First-principles data

At the LDA level, YAlN$_{2}$ (R-3m) shows a unit cell volume (hexagonal axes, Z = 3) of 132.6 Å³ and a volume per atom of 11.05 Å³. According to r2SCAN, BaCaHf$_{2}$O$_{6}$ (I-42m) has a cell volume V of 274.4 Å³, a number of formula units Z of 2 and a volume per atom of 13.72 Å³. According to r2SCAN+rVV10, KYP2Se6 (P212121) has a cell volume (40 atoms) of 1078 Å³. At the MACE-MPA-0 (machine-learned potential) level, LiCaSn (P-6m2) shows a cell volume V of 226.8 Å³ and a number of atoms in the cell of 9. According to r2SCAN, AgYScAl (F-43m) has a cell volume of 352.6 Å³ and a number of atoms in the cell of 16. At the r2SCAN+U level, ZnMnFe4O8 (F-43m) shows a unit cell volume of 612.6 Å³ and a number of formula units Z of 4. At the LAK level, Sc$_{2}$AsSe (R-3m) shows a unit cell volume (hexagonal axes) of 254.6 Å³, a number of formula units Z of 3 and a volume per atom of 21.22 Å³. According to Stillinger-Weber (force field), CdZnSSe (Pmm2) has a unit cell volume (8 atoms) of 188.5 Å³ and a volume per atom of 23.56 Å³. According to r2SCAN+rVV10, Sb$_{3}$Te (Cmcm) has a conventional cell volume (16 atoms) of 489.9 Å³. According to PBEsol, MnP-type VS has a unit cell volume (8 atoms) of 103.9 Å³. According to PBE+D3(BJ), BiSb$_{3}$Se$_{4}$Te$_{2}$ (Pm) has a volume of the unit cell (10 atoms) of 284.1 Å³ and a volume per atom of 28.41 Å³. At the PBE level, Ru2VGe (Fm-3m) shows a volume of the conventional unit cell of 218.7 Å³ and a number of formula units Z of 4. At the BEEF-vdW level, Na16W5Mo3O32 (P-43m) shows a conventional cell volume (56 atoms) of 793.5 Å³. At the r2SCAN+D4 level, antifluorite K$_{2}$O shows a unit cell volume of 255.5 Å³, a number of formula units Z of 4 and a volume per atom of 21.29 Å³. At the AM05 level, Nb$_{3}$Ir (Pm-3n) shows a unit cell volume (8 atoms) of 132.9 Å³ and a volume per atom of 16.61 Å³. According to PBE0, PbSbF5 (Amm2) has a cell volume of 233.1 Å³ and a number of atoms in the cell of 14.